First-principles data

We ran PBEsol+DMFT on HfNiC2 (space group P4/nmm) and found that its largest long-lived d-shell local moment in the paramagnetic state is 0.016 μ_B, its maximum short-time (τ = 0) d-shell moment is 1.042 μ_B and its quasiparticle mass enhancement 1/Z is 1.121.
When the (01-12) surface of Mg12Zn3InSe16 (space group R3m) is calculated with r²SCAN, the γ_surf is 0.47 J m⁻².
We ran r²SCAN on SrAu2GaGe (space group P4/nmm) and found that its Ge 4s electron count per atom (filled states) is 1.7, its centre of gravity of the occupied Ge 4s states with respect to the Fermi energy is -8.61 eV, its Ge 4p electron count per atom (filled states) is 3.3 and its centre of gravity of the occupied Ge 4p states with respect to the Fermi energy is -3.14 eV.
We ran r²SCAN on Fe4Pt5Au (space group P4/mmm) and found that its elastic tensor component C11 is 349 GPa, its elastic tensor component C12 is 111 GPa, its elastic tensor component C13 is 172 GPa, its elastic tensor component C33 is 284 GPa, its elastic tensor component C44 is 69.4 GPa and its elastic tensor component C66 is 39.3 GPa.
When GaAlSe3 (space group Cmc21) is calculated with r2SCAN+rVV10, the bulk modulus B0 is 39 GPa.
When TiAuAl (space group Immm) is calculated with MACE-MPA-0 (machine-learned potential), the lowest optical phonon frequency at Γ (imaginary shown as negative) is 65.21 cm⁻¹.
We ran r2SCAN+U on MnSnVF6 (space group P-31c) and found that its m* of holes parallel to the (001) plane is 47 m_e and its hole mass parallel to the c-axis is 24 m_e.
We ran HSE06 on C14H9F3N3 (space group P-1) and found that its max. abs. magnetic moment per N atom (within atomic spheres) is 0.17 μ_B.
When ThTl3 (space group Pm-3m) is calculated with r²SCAN, the partial DOS of Th 6d states at EF per eV and Th atom is 0.70, the partial DOS of Th 5f states at EF per eV and Th atom is 0.50, the partial DOS of Tl 6s states at EF per eV and Tl atom is 0.084 and the partial DOS of Tl 6p states at EF per eV and Tl atom is 0.35.
When BeZnGe2As4 (space group I-4) (+1% uniaxial strain along [110], other dimensions held) is calculated with r²SCAN, the lowest optical phonon frequency at Γ (imaginary shown as negative) is 91.07 cm⁻¹.
We ran r²SCAN on SrIr2In9 (space group P6/mmm) (+1.2% biaxial strain in the (11-20) plane) and found that its lattice parameter along the a axis is 8.994 Å, its unit-cell parameter c is 4.306 Å, its volumetric mass density is 8.380 g/cm3, its average nearest-neighbour interatomic distance is 2.854 Å, its minimum first-shell coordination distance d_min of Sr is 3.825 Å and its first-shell Sr bond distance (max.) is 4.497 Å.
When ZrTiPd2Cu2In2 (space group P-4m2) is calculated with r²SCAN, the plasma frequency is 3.48 eV, the √⟨v_F²⟩ is 4.25 ×10⁵ m/s, the figure of merit ρ0λ is 18.3 ×10⁻¹⁶ Ω m², the min. plasma freq. is 3.40 eV, the largest intraband plasma frequency is 3.52 eV and the resistivity × MFP along the best axis is 17.8 ×10⁻¹⁶ Ω m².
When Ta5Pt (space group Cmmm) is calculated with EAM (force field), the lowest optical phonon frequency at Γ (imaginary shown as negative) is 56.93 cm⁻¹.
When neutral antisite Zn on the S sublattice (Zn_S) in Be2Zn3SSe4 (space group I-4m2) (50-atom cell) is calculated with r²SCAN, the net spin magnetisation per cell is 2 μ_B and the largest single-site spin moment (m_max) is 0.215 μ_B.
We ran r²SCAN on BaRhOF4 (space group Pbcm) and found that its volumetric mass density is 5.59 g/cm3.
We ran PET-OMat-S (machine-learned potential) on Tl2HgSiSe4 (space group I-42m) (-1.5% biaxial strain in the (100) plane) and found that its ΔE vs. the undeformed cell is 2.119 meV per atom and its ⟨σ∥⟩ (tension positive) is -0.797 GPa.
When LiTl(CO3)2 (space group R-3) is calculated with r²SCAN, the dNN(C–O) is 1.29 Å, the dNN(Li–O) is 2.13 Å and the dNN(Tl–O) is 2.28 Å.
We ran r2SCAN+SOC on NaSrB5O9 (space group P21/c) and found that its valence-band spin splitting Δv is 0.00 meV, its valence-band spin-splitting coefficient α is 0.00 eV Å, its energy separation of the spin-split conduction bands is 0.00 meV and its spin-splitting strength α in the conduction band is 0.00 eV Å.
We ran r²SCAN on anti-B-sesquioxide-type magnesium nitride and found that its CBM effective mass is 0.21 m_e.
When InGeS3 (space group C2/m) (at 300 K) is calculated with r2SCAN+rVV10, the third-order force as a percentage of the second-order force for classical thermal displacements is 17, the % of heat-carrying phonon scattering from 4ph processes is 12 and the Wigner coherence term as a percentage of total κL is 5.
When CuClF10 (space group P21/c) is calculated with r2SCAN+rVV10, the bulk modulus B0 is 16 GPa.
We ran r2SCAN+rVV10 on AuCl (gold(I) chloride) (space group I41/amd) and found that its electron DOS mass mde is 0.19 m_e, its NC (300 K) is 2.1e+18 cm⁻³, its CB1–CB2 separation is 0.23 eV, its effective mass of holes is 0.56 m_e, its hole DOS mass mdh is 0.90 m_e and its VB effective density of states at 300 K is 2.1e+19 cm⁻³.
When Fr2NbBr5Cl (space group I4mm) is calculated with r2SCAN+rVV10 shifted to the HSE06 gap, the theoretical onset–gap separation (E_onset − E_gap) is 0.21 eV, the photon energy hν at the 10 per micron onset of direct absorption is 3.01 eV, the 589 nm absorption coefficient due to k-conserving transitions is 0.13 per μm and the photovoltaic efficiency limit of a 0.5 μm film from direct optical transitions is 5.3 %.
When La2AgZn4Ge3 (space group P-4m2) is calculated with r²SCAN, the EFG Vzz (La) is -6.29 ×10²¹ V/m², the EFG asymmetry (La) is 0.63, the La NQCC (absolute value) is 31.3 MHz, the maximum lanthanum nuclear quadrupole resonance (NQR) frequency is 6.43 MHz, the EFG Vzz (Ag) is -9.44 ×10²¹ V/m² and the EFG asymmetry (Ag) is 0.00.
When Cs2RbInF4 (space group P2/m) is calculated with vdW-DF2 (remark: doubtful), the hole effective mass mh* harmonically averaged over directions is 1.817 m_e.
When Br interstitial migration in CdTe (cadmium telluride) (singly negative) is calculated with RPA+ on r2SCAN's orbitals (remark: this method missed its lab check), the ΔEm for three-dimensional migration is 0.75 eV.
When In2TeO6 (indium tellurate) (space group P42/mnm) is calculated with r2SCAN shifted to the HSE06 gap, the refractive index perpendicular to the c axis at 589 nm is 1.98 and the RI at 589 nm (along c) is 2.04.
When OsGe (space group P213) is calculated with HSE06, the formation energy from the elements is -0.02 eV per atom.
We ran r2SCAN+rVV10 on IrTe6I3 (space group R-3c) (at 300 K) and found that its cutoff frequency for 50% of the phonon heat transport is 34 cm⁻¹ and its cutoff frequency for 90% of the phonon heat transport is 96 cm⁻¹.
We ran r2SCAN+rVV10 on Ba2MnHfSe5 (space group Cmc21) and found that its heat capacity per unit mass at constant volume and 298 K is 0.240 J g⁻¹ K⁻¹.
We ran HSE06+SOC on Ag2CdGeTe4 (space group I-4) and found that its intrinsic Seebeck coefficient at 600 K is -290 uV/K and its intrinsic Seebeck coefficient at 900 K is -135 uV/K.
We ran r²SCAN on Ti2CuN (space group Cmcm) and found that its shear modulus is 92.2 GPa, its Young's modulus E is 237 GPa, its Poisson ratio (ν) is 0.28, its volumetric mass density is 5.99 g/cm3, its inverse volume compressibility is 181 GPa and its A^U is 0.60.